Computed values

We ran HSE06 hybrid DFT on Na3CdOF3 [P4/mmm] and found that its theoretical Eg is 2.13 eV.